[DFT-PBEsol] BAlN2 [P-4m2]: electron band mass = 0.42 m₀
[r²SCAN+U] orthorhombic LiVSiO5 [#67]: ρ_calc = 3.11 g/cm^3, decomposition energy (negative if stable) = 63 meV atom⁻¹
[PET-OMAD-S (machine-learned potential)] VTaNb2C4 [I-4m2]: K_0 = 288 GPa
[PET-OMAD-S (machine-learned potential)] cubic magnesium monoxide [#225], +1% biaxial strain in the (111) plane: strain energy = 2.264 meV atom⁻¹, ⟨σ_∥⟩ (tension positive) = 3.816 GPa
[optB86b-vdW] GaGeCl3 [R-3]: formation enthalpy = -0.92 eV/atom
[DFT-r2SCAN] monoclinic FePS [#14]: ρ_calc = 5.06 g/cm^3, decomposition energy (negative if stable) = 15 meV atom⁻¹, cohesive energy E_c = 4.13 eV/atom; vs measured: density 4.84 g/cm³ (arsenopyrite type, 298 K, X-ray density)
[HSE06+D3] triclinic CdTcI2Cl4 [#2]: calculated E_g = 0.91 eV
[r²SCAN, with polar phonons by Feynman's polaron] CdGeO3 ilmenite [R-3]: Fröhlich polaron mass for electrons = 0.278 m₀